Calculated properties

Rh3Sn4 (R-3m) by PET-OMAD-S (machine-learned potential) → volume of the conventional unit cell (hexagonal axes, Z = 3) 414.3 Å³
AuSn2 (Fm-3m) by GGA-PBEsol → conventional cell volume (Z = 4) 297.4 Å³
NaFeTiF6 (P321) by PBE+U → cell volume (27 atoms) 349.4 Å³
Ga4AlP4As (R3m) by LDA → cell volume (hexagonal axes, 30 atoms) 612.3 Å³
Ca4Al2N (I41/amd) by r²SCAN → unit cell volume (Z = 4) 669.0 Å³
Na3AlTe3 (P21/c) by r2SCAN+rVV10 → unit cell volume (Z = 4) 855.4 Å³
Li2SnBr6 (P-31m) by MACE-MPA-0+D3(BJ) (machine-learned potential) → unit-cell volume 241.3 Å³, number of formula units Z 1, volume per atom 26.81 Å³
wolframite-type scandium orthotantalate by HSE → conventional cell volume 139.4 Å³, number of atoms in the cell 12
CuBiCl4 (C2/m) by optB88-vdW → unit-cell volume 295.3 Å³, number of atoms in the cell 12
VSnSSe3 (Pm) by rVV10 → volume of the conventional unit cell 142.9 Å³, number of atoms in the cell 6, volume per atom 23.81 Å³
RbRh2HgSn5 (I4/mcm) by r²SCAN → volume of the conventional unit cell 936.4 Å³, number of formula units Z 4
CsAsCl6 (F-43m) by MS-B86bl → unit-cell volume 1364 Å³, number of formula units Z 4
RhNiHg2 (P4/mmm) by LDA → conventional cell volume 61.71 Å³, number of formula units Z 1
CdI2-type tin(IV) selenide by LDA → cell volume 73.15 Å³, number of formula units Z 1
YGaO3 (R-3c) by SevenNet-0 (machine-learned potential) → conventional cell volume (hexagonal axes, 30 atoms) 341.3 Å³
titanium(IV) sulfide (Pnma) by GGA-PBE → unit-cell volume (12 atoms) 215.4 Å³